Computed values

1. TiFe3Cd2 (space group P4/mmm, #123): r2SCAN-L (remark: doubtful; another spin order may be lower) magnetic moment 5.48 μB per formula unit
2. Nb3P4S3 (space group Im-3m): r2SCAN magnetic moment 0.00 μB per formula unit
3. Mg3TiC (space group P4/mmm, #123): r2SCAN magnetic moment 0.00 μB per formula unit
4. K3Ir9In3Sn8 (space group R-3m, #166): r2SCAN+rVV10 (remark: the magnetic order is undecided) magnetic moment 0.00 μB per formula unit
5. Ti3Fe2Ga (space group P4/mmm): r2SCAN magnetic moment 0.00 μB per formula unit
6. Li5CoO4 (space group P2/c, #13): r2SCAN magnetic moment 0.00 μB per formula unit
7. Hf2TiSb (space group P4/mmm, #123): PBEsol magnetic moment 0.14 μB per formula unit
8. MnCo2Zn3 (space group Cmmm): MS0 (remark: another spin order may be lower) magnetic moment 6.59 μB per formula unit
9. GdGa2 (space group P42/mmc, #131): r2SCAN magnetic moment 0.1 μB per formula unit
10. KTbTl4Pb2 (space group I4/mmm, #139): r2SCAN (remark: 4f moments left out) magnetic moment 0.00 μB per formula unit
11. LaGa2H2 (space group P-3m1, #164): r2SCAN magnetic moment 0.00 μB per formula unit
12. HoCrO4 (space group I41/amd, #141): PBE (remark: 4f moments left out) magnetic moment 1.00 μB per formula unit